First-principles data

1. calcium iridium silicide (Ca$_{2}$Ir$_{3}$Si) (space group No. 166): r2SCAN meta-GGA unit cell volume (hexagonal axes, 18 atoms) 309.5 Å³
2. CdHgBr4 (space group P-4m2): PET-OMat-S+D3(BJ) (machine-learned potential) unit cell volume 198.8 Å³, number of formula units Z 1
3. copper gold germanide (Cu$_{5}$Au$_{6}$Ge) (space group No. 65): r2SCAN meta-GGA unit cell volume 360.0 Å³, number of atoms in the cell 24
4. WSeTe (space group No. 187): vdW-DF2 unit cell volume 160.8 Å³, number of atoms in the cell 6
5. rubidium copper selenide (RbCuSe) (space group No. 63): r2SCAN+rVV10 unit cell volume 353.4 Å³, number of atoms in the cell 12
6. LaMg$_{3}$Sn$_{2}$ intermetallic (space group No. 12): r2SCAN meta-GGA unit cell volume (24 atoms) 625.9 Å³
7. Y$_{2}$Ir$_{3}$Zn intermetallic (space group No. 166): r2SCAN meta-GGA unit cell volume (hexagonal axes, Z = 3) 319.0 Å³
8. Sn$_{3}$Sb$_{2}$Te (space group No. 70): r2SCAN+rVV10 unit cell volume 2802 Å³, number of formula units Z 16, volume per atom 29.19 Å³
9. MnFe$_{3}$Al$_{6}$ intermetallic (space group No. 38): PET-OMat-S (machine-learned potential) unit cell volume (20 atoms) 252.0 Å³
10. niobium vanadium arsenide (Nb$_{2}$V$_{3}$As$_{2}$) (space group No. 12): r2SCAN meta-GGA unit cell volume 213.2 Å³, number of formula units Z 2
11. Ge$_{3}$SiO$_{8}$ (space group No. 65): PET-OMat-S (machine-learned potential) unit cell volume 223.4 Å³, number of formula units Z 2
12. ZrZn$_{7}$ intermetallic (space group No. 225): HSEsol unit cell volume 508.6 Å³, number of atoms in the cell 32
13. lanthanum nickel nitride (La$_{2}$NiN$_{2}$) (space group No. 139): r2SCAN meta-GGA unit cell volume 170.3 Å³, number of formula units Z 2
14. In$_{6}$GaPAs$_{6}$ (space group No. 44): GGA-PBE unit cell volume 792.5 Å³, number of atoms in the cell 28
15. double perovskite Sr$_{2}$CrWO$_{6}$: GGA-PBEsol unit cell volume (Z = 4) 471.6 Å³
16. platinum digermanide (space group No. 225): r2SCAN+SOC unit cell volume 216.9 Å³, number of formula units Z 4
17. gold ruthenium oxide (Au$_{2}$RuO$_{5}$) (space group No. 47): r2SCAN meta-GGA unit cell volume 111.0 Å³, number of atoms in the cell 8
18. Mn$_{2}$PN$_{3}$ (space group No. 36): r2SCAN+rVV10 unit cell volume (24 atoms) 261.1 Å³
19. InScNP (space group No. 156): PET-OMAD-S (machine-learned potential) unit cell volume (4 atoms) 76.49 Å³, volume per atom 19.12 Å³
20. vanadium tin tantalum sulfide (VSnTaS$_{6}$) (space group No. 156): rVV10 unit cell volume (Z = 1) 185.2 Å³
21. ScTiNi$_{4}$Al$_{2}$ intermetallic (space group No. 187): SevenNet-l3i5 (machine-learned potential) unit cell volume (8 atoms) 111.4 Å³
22. Cs2NaYCl6 (space group Fm-3m): r2SCAN meta-GGA unit cell volume (40 atoms) 1237 Å³
23. LuTe4 (space group P4/nmm): r2SCAN+rVV10 unit cell volume 302.4 Å³, number of atoms in the cell 10, volume per atom 30.24 Å³
24. Zn$_{6}$S$_{5}$Se (space group No. 146): HSE06 hybrid DFT unit cell volume (hexagonal axes) 737.2 Å³, number of formula units Z 3